Q: What does HSE06 give for LiCdSBr in P3m1?
A: The calculated energy gap is 3.0 eV.

Task: estimate the r²SCAN result for tetragonal Ta3NbMn2 in #123.
Answer: DOS at E_F with SOC 0.48 per eV per atom and cohesion energy calculated with SO coupling 5.94 eV/atom

Q: What does r²SCAN give for monoclinic Ba6Au2O in #14?
A: The cohesive energy is 3.39 eV/atom, the calculated density is 5.87 g/cc and the formation energy with SOC is -0.956 eV/atom.

Q: What does WC give for a Hg-for-Cu substitution (site 2 of 2) in monoclinic Cu2GaAlS2Se2 in #5 (substitution level 1/10)?
A: The calculated width of the largest electronic gap close to E_F is 0.793 eV and the calculated HOMO-LUMO energy gap ΔE_HL is 0.000 eV.

Q: What does r2SCAN + SOC give for holes in Na3P3O6N3H3·H2O in C2 (remark: The holes are so heavy that they may hop rather than move in bands, which the calculation assumes)?
A: The Seebeck coefficient α for a doping density of 1e+18/cm³ at 900 K is 805 μV K⁻¹, the Seebeck coefficient α for a doping density of 1e+19/cm³ at 900 K is 606 μV K⁻¹, the Seebeck coefficient α for a doping density of 1e+20/cm³ at 900 K is 408 μV K⁻¹ and the Seebeck coefficient α for a doping density of 1e+21/cm³ at 900 K is 210 μV K⁻¹.

Q: What does r²SCAN give for cubic TaMnIrAl in #216?
A: The convex hull distance ΔE_hull is 0.0 meV/atom, the cohesive energy is 6.09 eV/atom, the calculated density is 13.46 g/cc and the formation energy with SOC is -0.619 eV/atom.

Q: What does r2SCAN+U give for orthorhombic Cs2TlUCl6 in #59?
A: The EFG V_zz (Cs) is -3.01 ×10²¹ V/m², the (V_xx − V_yy)/V_zz at the Cs site is 0.67, the Cs quadrupolar coupling magnitude is 0.249 MHz, the highest Cs NQR frequency is 0.051 MHz, the EFG V_zz (Tl) is 4.51 ×10²¹ V/m² and the (V_xx − V_yy)/V_zz at the Tl site is 0.80.

Q: What does PBEsol give for monoclinic Na2YBiTeSe3 in #6?
A: The volume is 27 A^3/atom.

Task: estimate the HSE06 result for S diffusing interstitially in cubic carbon in #227 (diamond-cubic, net charge 0).
Answer: migration barrier for 3D diffusion 3.87 eV

Task: estimate the HSE06 result for Te vacancy in Zn3Te2Se in Cc (site 4a at 0.39 0.25 0.64) (remark: further charges may be stable).
Answer: (2+/0) thermodynamic transition level above the valence band edge 1.01 eV and (2+/0) thermodynamic transition level below the conduction band edge 1.21 eV

Task: estimate the PBEsol result for tetragonal Be4SeTe3 in #115.
Answer: static dielectric constant ε_0 9

Task: estimate the r²SCAN result for W4Fe2C in Fd-3m.
Answer: DOS at E_F with SOC 0.58 per eV per atom and cohesion energy calculated with SO coupling 6.68 eV/atom

Q: What does HSE06 give for CaAgScF6 in P42nm?
A: The ion-clamped dielectric constant is 2.19, the index of refraction (n) is 1.48, the double refraction is 0.027, the sub-gap reflectivity R is 0.037 and the high-frequency polarizability α_∞ is 9.37 Å³ per formula unit.

Experiment gives Tl2SeO4 (Pnma) a formation enthalpy of -635.8 kJ/mol (298.15 K, solubility measurements).
Q: What does vdW-DF-cx give for β-K2SO4-type thallium selenate?
A: The ΔH_f is -0.8 eV/atom.

Task: estimate the r2SCAN+rVV10 result for orthorhombic RbZr2Se6 in #71.
Answer: hyperbolic window width 1.60 eV and mean interband ε″ (800–2500 nm) 0.57

Q: What does r2SCAN+rVV10 give for monoclinic NiZr2Te4 in #8?
A: The volume-specific absorption cross-section σ_abs/V of a small sphere in H₂O (400–700 nm) is 13 μm²/μm³ and the volume-specific absorption cross-section σ_abs/V of a small sphere in H₂O (700–1350 nm) is 5.9 μm²/μm³.